Calculated properties

With r2SCAN, we obtain for Ni8Al2P (Immm, no. 71) a unit-cell volume (22 atoms) of 246.3 Å³.

With r2SCAN+rVV10, we obtain for PtUN2Br2 (Pmma, no. 51) a unit-cell volume (12 atoms) of 234.5 Å³.

Calculations on VSn2S6 (P-3m1, no. 164) with rev-vdW-DF2 yield a conventional cell volume (Z = 1) of 190.2 Å³ and a volume per atom of 21.13 Å³.

With LDA, we obtain for Hf2ZrRh (P4/mmm, no. 123) a conventional cell volume (4 atoms) of 73.69 Å³.

Calculations on YScCu2In (P42/mnm) with r2SCAN yield a unit cell volume (20 atoms) of 389.2 Å³.

Calculations on YTiAu6 (Pmm2, no. 25) with SevenNet-l3i5 (machine-learned potential) yield a cell volume V of 151.7 Å³ and a number of formula units Z of 1.

With HSE06, we obtain for InB4P3As2 (I-4m2, no. 119) a unit-cell volume (20 atoms) of 309.9 Å³.

With r2SCAN, we obtain for MgGa2GeSb4 (I-4, no. 82) a unit-cell volume (Z = 2) of 482.7 Å³.